According to DFT-r2SCAN, PaPdCu4 (F-43m) has an absorption of a small sphere in water (400 to 700 nm) of 11 μm²/μm³ and an absorption of a small sphere in water (700 to 1350 nm) of 5.1 μm²/μm³.
According to r2SCAN+rVV10, MgO (100) with a Ta2GaC (0001) overlayer has a shortest distance across of 2.48 Å and an interface dipole of 2.58 eV.
At the DFT-r2SCAN level, TiNbFe4 (F-43m) shows a shear modulus of 93.7 GPa, a Young's modulus of 235 GPa, a Poisson ratio of 0.25, a density of 7.52 g/cm³, a hydrostatic bulk modulus of 158 GPa and a universal anisotropy index of 0.14.
At the r2SCAN+rVV10 level, Bi3ScBa3 (Cmce) shows an electron density of states mass of 2.0 m_e, an effective density of conduction states at 300 K of 6.9e+19 per cm³, a distance to the next conduction band of 0.00 eV, a hole mass of 0.87 m_e, a hole density of states mass of 1.0 m_e and an effective density of valence states at 300 K of 2.6e+19 per cm³.
According to r2SCAN+rVV10, TmNd2K3Se6 (C2/m) has an electron density of states mass of 1.4 m_e, an effective density of conduction states at 300 K of 4e+19 per cm³, a distance to the next conduction band of 0.28 eV, a hole mass of 0.73 m_e, a hole density of states mass of 1.3 m_e and an effective density of valence states at 300 K of 3.9e+19 per cm³.
According to DFT-r2SCAN, Cs2CaZn2S4 (C2/m) (+1% uniaxial strain along [010]) has an electron effective mass of 0.32 electron masses.
At the DFT-r2SCAN level, ordered Hf0.875Ti0.125O2 (P1) (at a temperature of 300 K) shows a frequency below which heat is carried (50%) of 59 cm-1 and a frequency below which heat is carried (90%) of 173 cm-1.
According to r2SCAN with spin–orbit coupling, CdI2-type HfSe2 (remark: The undoped crystal's own electrons and holes change the coefficient by 10 μV/K or more up to 10¹⁸ per cm³ at 600 K and up to 10¹⁹ at 900 K, and the second set's often at heavier doping and lower temperature too. Those values hang on the gap, and on giving electrons and holes the same relaxation time. r2SCAN usually makes a gap too narrow. HSE06 gives these bands a gap of 0.96 eV) has a undoped Seebeck coefficient with scattering by density of states (600 K) of 344 μV/K and a undoped Seebeck coefficient with scattering by density of states (900 K) of 224 μV/K.